Compound  Symmetry  Theory  Result
intermetallic ZrNb  Pmmn  r2SCAN  average Zr Bader charge 0.46 e; average Nb Bader charge -0.46 e
Cr<sub>2</sub>Tl<sub>2</sub>TeS<sub>6</sub>  C2/m  r2SCAN  average Tl Bader charge 0.64 e; average Cr Bader charge 1.41 e; average Te Bader charge 1.30 e; average S Bader charge -0.90 e